First-principles data

Calculations on rhombohedral strontium nitride fluoride (Sr2NF) (R-3m) with GGA-PBEsol yield a Cp at 300 K of 94.84 J/(mol K), an entropy S at T = 298.15 K of 124.80 J/(mol K) and a long-wavelength refractive index n∞ averaged over polarisation directions of 2.181. With PBEsol+DMFT, we obtain for triclinic Sn2AuNi3Sb (P1) a γel of 9.520 mJ/(mol K²). With PET-OMAD-S (machine-learned potential), we obtain for Ca2PtAu (Fm-3m) a lowest q = 0 optical phonon frequency ν_opt (minus sign if imaginary) of 52.82 1/cm, an average linear CTE at 300 K of 18.29 ppm/°C, a mode-averaged Grüneisen parameter at T = 300 K of 1.896, a Cp at 300 K of 99.40 J/(mol K) and an entropy S at T = 298.15 K of 182.32 J/(mol K). With r²SCAN+rVV10, we obtain for amorphous Ta2O5-ZrO2-BaO (42.9 mol% Ta2O5 and 11.4 mol% BaO, balance ZrO2) (remark: a learned potential made the glass) a vibrational entropy at 300 K of 2.43 k_B per atom and a zero-point energy per atom of 69.7 meV per atom. Calculations on monoclinic Ga2CuCa8 (C2/m) with r²SCAN yield a distance to the convex hull of 42 meV per atom, a cohesive energy per atom of 2.60 eV per atom, a DOS(EF) of 0.63 per eV per atom, a Sommerfeld parameter γ from the bare DOS at EF of 16.3 mJ/(mol K²) and a density ρ of 2.59 g/cm^3. With r²SCAN+rVV10, we obtain for monoclinic dicopper chloride trihydroxide (Cu2(OH)3Cl) (P2_1/m) an isochoric molar heat capacity at 50 K of 28.8 J/(mol K), an isochoric molar heat capacity at 100 K of 63.9 J/(mol K), an isochoric molar heat capacity at 200 K of 110.7 J/(mol K), an isochoric molar heat capacity at 298 K of 140.4 J/(mol K), an isochoric molar heat capacity at 600 K of 179.1 J/(mol K) and an isochoric molar heat capacity at 1000 K of 195.3 J/(mol K). Calculations on ScCoSi (P4/nmm) with PBEsol+DMFT yield a γel of 5.328 mJ/(mol K²). Calculations on tetragonal Al5Ir4Nb (P4/mmm) with r²SCAN yield a distance to the convex hull of 28 meV per atom, a cohesive energy per atom of 6.20 eV per atom, a DOS(EF) of 0.20 per eV per atom, a Sommerfeld parameter γ from the bare DOS at EF of 4.7 mJ/(mol K²), a density ρ of 11.78 g/cm^3 and a DFT+SOC formation energy of -0.886 eV per atom. With r²SCAN, we obtain for CaLaAuSn (F-43m) a distance to the convex hull of 37 meV per atom, a cohesive energy per atom of 4.03 eV per atom, a DOS(EF) of 0.14 per eV per atom, a Sommerfeld parameter γ from the bare DOS at EF of 1.32 mJ/(mol K²), a density ρ of 7.38 g/cm^3 and a DFT+SOC formation energy of -0.856 eV per atom. Calculations on HfSH2 (R3m) with GGA-PBEsol yield an entropy S at T = 298.15 K of 56.88 J/(mol K). Calculations on tetragonal CuLaBaO4 (I4mm) (under biaxial strain of +3% in the (001) plane, other dimensions fixed) with PBEsol+DMFT yield a γel of 5.558 mJ/(mol K²). Calculations on rhombohedral CuGeAsSe (R3m) with r²SCAN, harmonic yield a r²SCAN-calculated S_vib at 298 K of 139.6 J/(mol K), a largest vibrational wavenumber at the Brillouin-zone centre (r2SCAN, LO shift omitted) of 287 1/cm, a largest imaginary phonon frequency (r2SCAN, given as negative, 0 if none) of 0 1/cm, a lowest Γ-point optical phonon frequency (r2SCAN, negative if imaginary) of 56 1/cm, a r2SCAN phonon frequency averaged over all modes of 163 1/cm and a zero-point energy (r2SCAN) of 30.3 meV per atom.